Computed values

According to GGA-PBEsol, WAlO<sub>4</sub> [#65] (remark: without LO-TO splitting) has a highest phonon wavenumber at q = 0 (without LO–TO splitting) of 868 cm⁻¹.

According to Boltzmann equation in PET-MAD, on a structure that the potential relaxed and DFT didn't, BeSiO<sub>3</sub> [#72] (temperature: 300, grain: 20) has an average lattice thermal conductivity at room temperature from the Boltzmann transport equation with a machine-learned potential of 26.04 W m⁻¹ K⁻¹, a phonon thermal conductivity in the direction of highest conductivity at room temperature from Boltzmann transport calculations with an ML potential of 30.59 W m⁻¹ K⁻¹, a lattice thermal conductivity along the least conductive direction at room temperature (BTE, machine-learned potential) of 22.26 W m⁻¹ K⁻¹, a ratio of maximum to minimum directional lattice thermal conductivity at room temperature from the Boltzmann transport equation with a machine learning interatomic potential of 1.37, an isotopically pure mean κ<sub>L</sub> at room temperature (MLIP, BTE) of 26.14 W m⁻¹ K⁻¹ and a mean ratio of phonon linewidth to phonon frequency at room temperature from the Boltzmann equation with MLIP force constants of 0.85 %.

At the HSE level, Sr<sub>2</sub>MnRhO<sub>6</sub> [#87] shows a max. abs. magnetic moment per Mn atom (within atomic spheres) of 2.55 Bohr magnetons and a max. abs. magnetic moment per Rh atom (within atomic spheres) of 0.55 Bohr magnetons.

At the HSE level, a Se vacancy defect (v<sub>Se</sub>) in Mg<sub>2</sub>ZnSe<sub>2</sub>S [#36] shows a (2+/0) CTL above the VBM of 2.02 eV, a (2+/0) CTL below the CBM of 1.51 eV, a (0/1-) CTL above the VBM of 3.53 eV and a (0/1-) CTL below the CBM of 0.01 eV.

According to RPBE, a (011)-oriented Hf<sub>3</sub>Mn<sub>2</sub>Ga<sub>6</sub> surface [#59] has a RPBE molecular adsorption energy of NH<sub>3</sub> of -0.89 eV.

At the r²SCAN level, Sr<sub>3</sub>Ca<sub>2</sub>Mg [#65] shows a (ρλ)_max (worst transport axis) of 32.8 ×10⁻¹⁶ Ω m².

At the r2SCAN with hybrid band edges level, Sc<sub>0.7</sub>Ti<sub>0.3</sub>O<sub>1.65</sub>/4H-SiC (remark: a learned potential made the glass) shows a valence-edge offset (barrier for holes from the semiconductor into the insulator) of 2.135 eV.

At the r2SCAN with spin–orbit coupling level, MnFe<sub>5</sub> [#38] shows a spin-only magnetisation of 2.74 T.

At the r²SCAN level, AlSiO3(OH) [P21/c] shows a ⟨q<sub>Bader</sub>⟩(Al) of 2.60 e, a ⟨q<sub>Bader</sub>⟩(H) of 0.64 e, a ⟨q<sub>Bader</sub>⟩(Si) of 3.33 e and a ⟨q<sub>Bader</sub>⟩(O) of -1.64 e.

According to r2SCAN+rVV10, HfTiBi<sub>4</sub> [#97] has a reflectance at 450 nm of 58 %, a reflectance at 550 nm of 58 %, a reflectance at 633 nm of 58 % and a reflectance at 650 nm of 58 %.

At the r²SCAN level, Ca2ZnN2 [I4/mmm] shows an average static dielectric constant of 14.3, a mean energy ⟨ħω⟩ of the polar phonon modes of 57 meV and a mean phonon frequency of 36 meV.

According to HSE, Rb<sub>2</sub>IF<sub>5</sub> [#2] has a calculated band gap of 4.71 eV.

According to r²SCAN, aragonite-type barium carbonate has an energy offset between the first and second valence bands of 0.00 eV.

According to r²SCAN, NaYbMo<sub>2</sub>O<sub>8</sub> [#82] has a convex hull distance ΔE<sub>hull</sub> of 0.0 meV/atom, a crystal binding energy relative to isolated atoms of 5.61 eV per atom, a density of 5.81 g/cc and a formation energy E<sub>f</sub> calculated with spin–orbit coupling (SOC) of -2.524 eV per atom.

According to r2SCAN+rVV10, Rb2U2ZrSe6 [C2/m] has a U local moment of 2.51 Bohr magnetons and a Zr local moment of 0.24 Bohr magnetons.

According to SG4, BaGa<sub>4</sub>O<sub>7</sub> [#31] has an absorption edge at α = 10 μm⁻¹ of 3.980 eV, an optical reflectance for 589 nm light of 10.80 %, an index of refraction n for 589 nm light of 1.979, an extinction coefficient k at 589 nm of 0.000, an index of refraction n for 193 nm light of 2.096 and an extinction coefficient k at 193 nm of 0.606.

At the r²SCAN level, Ba<sub>3</sub>Pd<sub>3</sub>Ge [#63] shows a real relative permittivity (n² − k²) at 633 nm of -0.04 and an imaginary part of the dielectric function at 633 nm of 11.

According to HSE, a (01-11)-oriented GeSi<sub>7</sub>O<sub>16</sub> surface [#152] (terminated by 4 O over Ge<sub>2</sub>Si<sub>10</sub>O<sub>16</sub>, from the bulk band edges) has a VBM depth below vacuum of 10.30 eV.

At the GGA-PBEsol level, Na<sub>3</sub>LiSr<sub>2</sub>O<sub>4</sub> [#8] shows a mean atomic volume of 14.5 Å³ per atom.

At the GGA-PBEsol level, Pb6CdSe7 [I4/mmm] (-0.5% biaxial strain in the (110) plane) shows a mean atomic volume of 27.4 Å³ per atom.

At the r²SCAN level, ScAl<sub>4</sub>N<sub>5</sub> [#71] (-2.4% biaxial strain in the (001) plane) (remark: doubtful: two programs disagree under PBEsol) shows an energy difference ΔE with respect to the unstrained lattice of 21.78 meV/atom.

According to r²SCAN, delta-Ti3Hg [Pm-3m] has a ΔE<sub>f</sub> of -0.11 eV per atom.

At the PET-OMat-S (machine-learned potential) level, Sr4Pt [P2/m] (on the lattice of Ba4Pt) shows a lowest optical phonon frequency at Γ (imaginary shown as negative) of 26.45 cm⁻¹.

According to DFT-LDA, Zn<sub>2</sub>Si [#164] has a mean atomic volume of 13.9 Å³ per atom.

According to r2SCAN+rVV10, the (110) surface of MgBeSn2As4 [I-4] (ending in BeSnAs2 over As, from the bulk band edges) has a VBM depth below vacuum of 5.40 eV.

According to r²SCAN, ScBeAlSiC3 [P63mc] has a ΔE<sub>f</sub> of -0.35 eV per atom.

According to r²SCAN, CaTiN2 [Pmmn] has a highest infrared-active longitudinal optical mode frequency of 875 cm⁻¹.

According to r²SCAN, Hf<sub>2</sub>Cr<sub>3</sub>Fe [#12] has an abs(m<sub>spin</sub>) on Hf (SOC) of 0.27 Bohr magnetons, an abs(m<sub>spin</sub>) on Fe (SOC) of 2.19 Bohr magnetons and a spin contribution to the total magnetic moment with SOC of 2.61 μB per formula unit.

At the r²SCAN level, Mn<sub>2</sub>ZnN [#63] shows a bare plasma frequency ω<sub>pl</sub> of 2.81 eV, a v<sub>F</sub>,rms of 3.50 ×10⁵ m/s, a bulk resistivity × electron mean free path of 23.4 ×10⁻¹⁶ Ω m², a minimum unscreened plasma frequency of 2.64 eV, a plasma frequency along the direction where it is highest of 3.10 eV and a resistivity–mean free path product along the best axis of 21.8 ×10⁻¹⁶ Ω m².

At the r²SCAN level, a (111)-oriented Ag<sub>2</sub>CuSbS<sub>4</sub> surface [#121] shows a surface formation energy of 0.34 J m⁻².

At the r2SCAN+U level, MgTiV(PO<sub>4</sub>)<sub>3</sub> [#9] shows a Ti quadrupolar coupling magnitude of 2.69 MHz, a highest Ti NQR frequency of 0.555 MHz, a V<sub>zz</sub>(V) of -6.94 ×10²¹ V/m², a vanadium electric field gradient (EFG) asymmetry parameter of 0.97, a V quadrupolar coupling magnitude of 8.73 MHz and a highest V NQR frequency of 1.68 MHz.

According to r²SCAN, V<sub>2</sub>NiIr<sub>9</sub> [#123] has a V<sub>zz</sub>(V) of 0.10 ×10²¹ V/m², a vanadium electric field gradient (EFG) asymmetry parameter of 0.07, a V quadrupolar coupling magnitude of 0.129 MHz, a highest V NQR frequency of 0.028 MHz, a V<sub>zz</sub>(Ni) of -1.94 ×10²¹ V/m² and a nickel electric field gradient (EFG) asymmetry parameter of 0.04.